Computed values

Formula  Symmetry  Method  Formation energy per atom [eV per atom]
BF₉Ge₃  No. 14  r2SCAN+rVV10  -2.48